DFT results

crystal; space group; method; remark; result
Ba2SrInO; P4/mmm, #123; MACE-MPA-0 (machine-learned potential); -; unit cell volume (Z = 1) 161.4 Å³
MgFeO2; C2/m; GGA-PBEsol; not the ground state; "unit cell volume (Z = 2) 75.67 Å³; volume per atom 9.459 Å³"
Gd2Ni8SiGe; Immm, #71; GGA-PBEsol; -; "unit cell volume 322.3 Å³; number of formula units Z 2"
EuAgSbS3; P2_1/c, #14; PBE+U; -; unit cell volume (Z = 4) 610.3 Å³